DFT results

Q: What does r²SCAN give for Mg2Ni3Al (R-3m)?
A: The color coordinate L* is 81, the CIELAB a* is 4, the CIE b* is 8 and the chroma C* is 9.

Q: What does AFQMC on cohesion (with the RPA's size correction) give for wulfenite (PbMoO4) (I41/a)?
A: The E_coh (AFQMC) is 5.35 eV atom⁻¹ and the correlation fraction of the cohesive energy (E_coh^corr/E_coh) is 58.2 %.

Task: estimate the r²SCAN+SOC result for CB electrons in BaSrZnAs2 (Cmc21) (remark: The undoped crystal's own electrons and holes change the coefficient by 10 μV/K or more up to 10¹⁸ per cm³ at 900 K, and the second set's often at heavier doping and lower temperature too. Those values hang on the gap, and on giving electrons and holes the same relaxation time. r2SCAN usually makes a gap too narrow. HSE06 gives these bands a gap of 1.08 eV).
Answer: Seebeck coefficient α for a doping density of 1e+18/cm³ at 900 K -485 μV/K, Seebeck coefficient α for a doping density of 1e+19/cm³ at 900 K -364 μV/K, Seebeck coefficient α for a doping density of 1e+20/cm³ at 900 K -180 μV/K and Seebeck coefficient α for a doping density of 1e+21/cm³ at 900 K -63 μV/K

Q: What does r²SCAN give for Sc12Pt6In (Im-3)?
A: The electronic density of states at the Fermi level N(EF) is 0.74 per eV per atom.

Q: What does r²SCAN with HSE06 band edges give for NiSi/Ge(110)?
A: The n-type barrier height is 0.585 eV and the p-type barrier height is 0.0677 eV.

Q: What does r²SCAN give for Ca5La3Se8 (R-3m)?
A: The mass per unit volume is 4.81 g/cm^3, the energy relative to the most stable decomposition products is 49 meV/atom, the E_coh is 4.90 eV atom⁻¹ and the Fermi-level density of states is 0.37 per eV per atom.

Q: What does r²SCAN give for ordered ZnIn0.5Ga1.5 (C2/m)?
A: The color coordinate L* is 91, the CIELAB a* is 0.00, the CIE b* is 1 and the chroma C* is 1.

Task: estimate the HSE result for the (001) surface of α-NbO(PO4) (top layer O (out of NbO), then Nb (out of NbO) and 4 O, from the bulk band edges).
Answer: CBM depth below vacuum 5.2 eV

Q: What does PET-OMAD-S (machine-learned potential) give for Hg4BeSeTe4 (R3m) (remark: without LO-TO splitting)?
A: The maximum zone-center phonon frequency (no LO-TO splitting) is 461 cm-1.

Task: estimate the r²SCAN+rVV10 result for KNpS2 (R-3m).
Answer: V/N 27 A^3/atom

Task: estimate the r²SCAN+rVV10 with HSE06 band edges result for the S vacancy (V(S)) in PtS2 (R-3m).
Answer: emission FWHM at 300 K for hole capture in charge state -1 0.25 eV

Task: estimate the r²SCAN result for selenium occupying the silicon site at the interface of GaP grown on (001)-oriented silicon (incorporated dose: 1.69x10^14 at/cm2).
Answer: solute segregation energy ΔE_seg referenced to a bulk-like site in Si -0.16 eV

Q: What does HSE give for the Ag vacancy (V(Ag)) in wurtz-kesterite Ag2ZnSiS4 (at (0, 0.15, 0), Wyckoff 2a)?
A: The (0/−1) level relative to the valence band maximum is 0.17 eV and the (0/−1) level's depth below the conduction band minimum is 2.78 eV.

Task: estimate the r²SCAN+SOC result for p-type carriers in LiErO2 (I41/amd).
Answer: Seebeck coefficient α for a doping density of 1e+18/cm³ at 900 K 828 μV/K, Seebeck coefficient α for a doping density of 1e+19/cm³ at 900 K 630 μV/K, Seebeck coefficient α for a doping density of 1e+20/cm³ at 900 K 431 μV/K and Seebeck coefficient α for a doping density of 1e+21/cm³ at 900 K 233 μV/K

Task: estimate the r²SCAN result for Mg2Rh3Si (R-3m).
Answer: shear modulus 68 GPa and Young's modulus E 177 GPa

Task: estimate the r²SCAN result for La2Mg4NiPd (Amm2) (remark: metallic, and in good metals electrons carry most of the heat).
Answer: B/G 2.51, compressional wave velocity 4.16 km/s, speed of sound (transverse waves) 2.12 km/s, mean acoustic wave velocity 2.38 km/s, Debye temp. 249 K and κ_min 0.58 W/(m K)

Task: estimate the r²SCAN result for SrCu2(SeO3)2Cl2 (P21).
Answer: elastic stiffness C44 38.3 GPa, elastic stiffness C55 19.6 GPa, elastic stiffness C66 22.4 GPa, elastic stiffness C15 -0.9 GPa, elastic stiffness C25 1.2 GPa and elastic stiffness C35 -1.1 GPa

Q: What does r²SCAN give for Pt2Cu (Pnma)?
A: The electronic density of states at the Fermi level N(EF) is 0.75 per eV per atom.

Q: What does r²SCAN+rVV10 give for Ca6Ge2NS (P21/c)?
A: The Vzz at the Ge nucleus is 5.23 ×10²¹ V/m², the quadrupole asymmetry parameter for germanium is 0.69, the absolute value of the nuclear quadrupole coupling constant of germanium is 24.8 MHz, the frequency of the uppermost Ge NQR line is 3.96 MHz, the Vzz at the N nucleus is 0.39 ×10²¹ V/m² and the quadrupole asymmetry parameter for nitrogen is 0.75.

Task: estimate the r²SCAN result for BaAc2Tl3 (P4/mmm).
Answer: Ac–Tl nearest-neighbor distance 3.53 angstrom and Ba–Tl nearest-neighbor distance 3.74 angstrom

Q: What does r²SCAN+rVV10 give for PaSnBr6 (C2/m)?
A: The energy above the ground-state hull is 30 meV/atom, the E_coh is 3.74 eV atom⁻¹, the mass per unit volume is 4.84 g/cm^3 and the SOC-corrected formation energy is -1.330 eV atom⁻¹.

Q: What does r²SCAN+rVV10 give for hexagonal Ta2GaC(0001) with a cubic Ba3SnO(110) overlayer?
A: The work of separation is 1.66 J m⁻², the minimum interfacial distance is 2.57 angstrom and the contact potential Vc is -2.68 eV.

Task: estimate the DFT-LDA result for the (101) surface of Sc5Ru4Pt (P4/mmm) (12.5 Å film).
Answer: DOS within ~0.2 eV of EF 0.781 states/eV per atom

Task: estimate the r²SCAN result for LaY3V4O16 (C222).
Answer: electron Fröhlich coupling constant 2.82, binding energy of the electron polaron 185 meV, conduction-band polaron mass 2.2 m_0, Fröhlich polaron coupling constant for holes 6.01 and effective longitudinal optical phonon frequency 63 meV

Q: What does r²SCAN+rVV10 with HSE06 band edges give for the tetragonal K2PdCl4(100)/cubic Ge(111) heterojunction?
A: The ΔEv (K2PdCl4 relative to Ge) is -2.09 eV and the ΔEc (K2PdCl4 relative to Ge) is 0.287 eV.

Task: estimate the WC result for WS (I41md) (lattice fixed to that of NbS).
Answer: computed electronic band gap 0.0 eV

Q: What does r²SCAN give for Ba2AlGe (Amm2)?
A: The reflection dip wavelength λ_dip is 630 nm and the reflectivity at the dip is 40 %.

Task: estimate the PET-OMat-S+D3(BJ) (machine-learned potential) result for Hf2SnSSe5 (Cm) (remark: without LO-TO splitting).
Answer: maximum zone-center phonon frequency (no LO-TO splitting) 291 cm-1

Task: estimate the r²SCAN+rVV10 result for RhSeCl (P3m1).
Answer: energy above the ground-state hull 0.0 meV/atom, E_coh 4.04 eV atom⁻¹ and mass per unit volume 5.82 g/cm^3

Task: estimate the r²SCAN result for hole self-trapping in SrMgB2O5 (P21/c).
Answer: self-trapping energy 1.12 eV, level position above the VBM 2.63 eV, lattice distortion energy 1.51 eV and hopping activation energy Ea 0.05 eV

Q: What does vdW-DF give for SnGeTe2 (Cmcm)?
A: The V/N is 36 A^3/atom.

Task: estimate the HSE06+SOC result for the junction between GaSb and AlAsSb (Sb fraction 0.0625), (110) orientation, at the in-plane lattice constant of In0.55Ga0.45As.
Answer: ΔEc (AlAs0.9375Sb0.0625 relative to GaSb) 0.0566 eV, ΔEv (GaSb relative to AlAs0.9375Sb0.0625) 1.24 eV, computed energy gap of GaSb 0.397 eV and computed energy gap of AlAs0.9375Sb0.0625 1.70 eV